* Hf$_{2}$ZrSnS$_{8}$ (C2/m), 2D sheet, N = 3 layers: HSE06+D3(BJ) surface electron affinity 5.44 eV
* half-Heusler TaRhSn, (110)-oriented surface, top layer TaRhSn, then TaRhSn, from the bulk band edges: r²SCAN surface electron affinity 3.76 eV
* AgCuCdSiSe$_{4}$ (I$\bar{4}$), (001)-oriented surface, top layer Cu (out of AgCu), then 2 Se, from the bulk band edges: HSE06 surface electron affinity 4.16 eV
* Y$_{11}$Nb$_{3}$O$_{24}$ (P1), (12$\bar{1}$)-oriented surface, top layer O, then O, O and 5 O, from the bulk band edges: r²SCAN surface electron affinity 2.63 eV
* CdAt$_{2}$ (R$\bar{3}$m), 2D sheet, N = 4 layers: r2SCAN+D3(BJ) surface electron affinity 4.02 eV
* InGa$_{4}$As$_{5}$ (Cm), (010)-oriented surface, 4.1 Å slab: HSE06 surface electron affinity 3.39 eV
* delafossite silver indium oxide, (01$\bar{1}$2)-oriented surface, top layer O, then AgIn, from the bulk band edges: HSE06 surface electron affinity 4.62 eV
* BaZnMnF$_{6}$ (P312), (10$\bar{1}$0)-oriented surface, top layer half a layer of BaF$_{2}$, then Mn, from the bulk band edges: r2SCAN+U surface electron affinity 2.19 eV
* Sr$_{2}$NiO$_{3}$Cl, (100) surface slab, thickness ≈ 8 Å, V substituted for the outermost Ni: HSE12 electron affinity 2.71 eV
* Mg$_{2}$InPN$_{4}$ (Pmn2$_{1}$), (110)-oriented surface, top layer In, then N, from the bulk band edges: r²SCAN surface electron affinity 2.05 eV
* Sc$_{2}$Bi$_{2}$Sb$_{2}$Te$_{9}$ (Cm), 2D sheet, N = 2 layers: rVV10 surface electron affinity 4.39 eV
* RuSbAs (Pmn2$_{1}$), (011)-oriented surface, top layer half a layer of Sb, then As, from the bulk band edges: r²SCAN surface electron affinity 4.94 eV
* MgHf$_{2}$O$_{5}$ (Cmcm), (001)-oriented surface, top layer MgO, then O, from the bulk band edges: HSE06 surface electron affinity 0.24 eV
* AsP$_{3}$ (Cm), 2D sheet, N = 2 layers: MVS (remark: doubtful) surface electron affinity 4.65 eV
* MnTiO$_{4}$ (P2$_{1}$/c), (10$\bar{1}$)-oriented surface, top layer 2 O, then MnTi, from the bulk band edges: HSE06 surface electron affinity 6.20 eV
* sinhalite (MgAlBO$_{4}$), (110)-oriented surface, top layer BO, then 2 O and O, from the bulk band edges: HSE06 surface electron affinity 0.65 eV
* zinc indium selenide (I$\bar{4}$), (110)-oriented surface, top layer half a layer of ZnIn, then Se, from the bulk band edges: r2SCAN+rVV10 surface electron affinity 4.51 eV
* MgCd$_{2}$Hg$_{2}$Te$_{5}$ (R3m), (11$\bar{2}$0)-oriented surface, 6.9 Å slab: r²SCAN surface electron affinity 3.81 eV
* ZnIn$_{2}$SnO$_{6}$ (R3), (11$\bar{2}$0)-oriented surface, top layer O, then O and O, from the bulk band edges: r²SCAN surface electron affinity 5.49 eV
* Zr2Pt2GaBi (I-42d), (112) surface, ending in GaBi over Pt, from the bulk band edges: r²SCAN surface electron affinity 3.99 eV
* InSbO$_{3}$ (R$\bar{3}$), 2D sheet, 1-layer: PBEsol+D3 surface electron affinity 2.11 eV
* BeZnTe$_{2}$, (010) surface slab, film thickness ca. 8 Å, Miller–Bravais indices {11-20} in the hexagonal parent, Se substitution at the outermost Te positions: HISS electron affinity 2.86 eV
* SrC2-II (C2/c), (10-1) surface, ending in C over Sr, from the bulk band edges: HSE06 surface electron affinity 2.41 eV
* Ga$_{2}$AlAsTe$_{3}$ (Cm), (001)-oriented surface, top layer half a layer of Ga, then Te, from the bulk band edges: HSE06 surface electron affinity 4.50 eV
* Zn(NO3)2·2H2O (P21/c), (010) surface, ending in O over O, N, H, half a plane of O, H and Zn, from the bulk band edges: HSE06 surface electron affinity 3.09 eV
* VRhAs (Pnma), (100)-oriented surface, top layer V, then Rh, from the bulk band edges: HSE06 surface electron affinity 3.46 eV
* Ba$_{7}$SrTi$_{8}$O$_{24}$ (I4mm), (100)-oriented surface, top layer Ba$_{7}$SrO$_{8}$, then Ti$_{8}$O$_{16}$, from the bulk band edges: r²SCAN surface electron affinity 0.79 eV
* Mg4(CN2)N2 (Pnma), (210) surface, ending in Mg over 2 N, from the bulk band edges: HSE06 surface electron affinity 1.43 eV
* TiSnO4 (I41md), (110) surface, ending in 2 O over TiSn, from the bulk band edges: HSE06 surface electron affinity 5.26 eV
* niobium pentoxide (P1), (010)-oriented surface, top layer O (out of NbO), then Nb (out of NbO$_{2}$), 2 O (out of NbO$_{2}$), Nb (out of NbO) and 2 O, from the bulk band edges: HSE06 surface electron affinity 3.89 eV [lab value: Nb2O5 (phase not stated): surface electron affinity = 4.25 eV]
* AgSbTeO$_{6}$ (P$\bar{3}$1c), (11$\bar{2}$4)-oriented surface, top layer O, then AgSbTeO$_{4}$, from the bulk band edges: r²SCAN surface electron affinity 5.49 eV
* BaCa$_{2}$P$_{2}$ (P$\bar{3}$m1), (10$\bar{1}$1)-oriented surface, 3.6 Å slab: vdW-DF2 surface electron affinity 2.61 eV